Formula & Symmetry & expt. & Functional & Remark & Result \\
\hline
InGaAl₂O₆ & C2/c, No. 15 & - & r2SCAN meta-GGA & - & ε$_∞$ 3.36; ionic dielectric constant 6.85; optical index n 1.83; birefringence δ 0.099; sub-bandgap reflectance 0.086; electronic polarizability α$_e$ 12.2 Å³ per formula unit \\
NbVO$_4$ & Cmm2 & - & r2SCAN+U and HSE06 & - & ε$_∞$ 5.55; ionic dielectric constant 31.6; optical index n 2.36; birefringence δ 0.373; sub-bandgap reflectance 0.163; electronic polarizability α$_e$ 9.62 Å³ per formula unit \\
CdI2-type ZrSe$_2$ & - & - & r2SCAN and r2SCAN+rVV10 & - & ε$_∞$ 10.6; ionic dielectric constant 29.5; optical index n 3.26; birefringence δ 1.012; sub-bandgap reflectance 0.282; electronic polarizability α$_e$ 14.0 Å³ per formula unit \\
Rb3VF6 & C2/m & - & HSE06 hybrid DFT & - & ε$_∞$ 2.06; optical index n 1.44; birefringence δ 0.003; sub-bandgap reflectance 0.032; electronic polarizability α$_e$ 11.6 Å³ per formula unit \\
SrTiF6 & R-3 & - & HSE06 hybrid DFT & - & ε$_∞$ 2.05; optical index n 1.43; birefringence δ 0.011; sub-bandgap reflectance 0.031; electronic polarizability α$_e$ 8.40 Å³ per formula unit \\
bixbyite Al$_2$O$_3$ & - & Al2O3 (phase not stated): electronic permittivity 3.1 (square of refractive index), size of the birefringence 0.008; Al2O3 (sapphire, R-3c): refractive index 1.76 (birefringent) & HSE06 hybrid DFT & - & ε$_∞$ 3.01; optical index n 1.74; birefringence δ 0.000; sub-bandgap reflectance 0.072; electronic polarizability α$_e$ 4.20 Å³ per formula unit \\
AgCuGa2O4 & P-6m2 & - & HSE06 hybrid DFT & - & ε$_∞$ 4.91; optical index n 2.22; birefringence δ 0.159; sub-bandgap reflectance 0.143; electronic polarizability α$_e$ 12.3 Å³ per formula unit \\
GeSe & R3m & GeSe (Pnma): refractive index 4.25 (at 589 nm) & r2SCAN meta-GGA & - & ε$_∞$ 20.2; ionic dielectric constant 19.1; optical index n 4.49; birefringence δ 0.233; sub-bandgap reflectance 0.404; electronic polarizability α$_e$ 9.84 Å³ per formula unit \\
LiVO(AsO4) & Pnma & - & r2SCAN+U and HSE06 & - & ε$_∞$ 3.51; ionic dielectric constant 6.43; optical index n 1.87; birefringence δ 0.123; sub-bandgap reflectance 0.093; electronic polarizability α$_e$ 9.88 Å³ per formula unit \\
Bi$_6$GeSe$_{10}$ & R-3m & - & r2SCAN and r2SCAN+rVV10 & has imaginary modes & ε$_∞$ 17.0; optical index n 4.12; birefringence δ 0.905; sub-bandgap reflectance 0.371; electronic polarizability α$_e$ 96.4 Å³ per formula unit; maximum polar LO phonon wavenumber 185 cm^-1 \\
NaNiF3 & Pnma & refractive index 1.462 (at 589 nm) & HSE06 hybrid DFT & - & ε$_∞$ 2.21; optical index n 1.49; birefringence δ 0.003; sub-bandgap reflectance 0.038; electronic polarizability α$_e$ 3.87 Å³ per formula unit \\
AgCrF4 & P21/c & - & r2SCAN+U and HSE06 & - & ε$_∞$ 2.70; optical index n 1.64; birefringence δ 0.059; sub-bandgap reflectance 0.059; electronic polarizability α$_e$ 6.66 Å³ per formula unit; maximum polar LO phonon wavenumber 672 cm^-1 \\
Ba3Cu2O5 & Immm & - & r2SCAN and HSE06 & - & ε$_∞$ 4.72; ionic dielectric constant 10.4; optical index n 2.17; birefringence δ 0.414; sub-bandgap reflectance 0.137; electronic polarizability α$_e$ 21.5 Å³ per formula unit \\
CsP$_7$ & Pbcm & - & r2SCAN and r2SCAN+rVV10 & - & ε$_∞$ 5.73; ionic dielectric constant 1.90; optical index n 2.39; birefringence δ 0.474; sub-bandgap reflectance 0.169; electronic polarizability α$_e$ 30.5 Å³ per formula unit \\
CaCu$_3$O$_4$ & Pm-3n & - & PBEsol+U & - & ε$_∞$ 10.4; ionic dielectric constant 4.07; optical index n 3.23; birefringence δ 0.000; sub-bandgap reflectance 0.278; electronic polarizability α$_e$ 15.5 Å³ per formula unit \\
LuV$_2$O$_6$ & P-1 & - & HSE06 hybrid DFT & - & ε$_∞$ 4.87; optical index n 2.21; birefringence δ 0.217; sub-bandgap reflectance 0.142; electronic polarizability α$_e$ 14.1 Å³ per formula unit \\